Simulation summary

Task: estimate the r²SCAN result for BaSi7P10 [P1].
Answer: hole Fröhlich mass 1.7 mₑ and Fröhlich effective mass for electrons 0.43 mₑ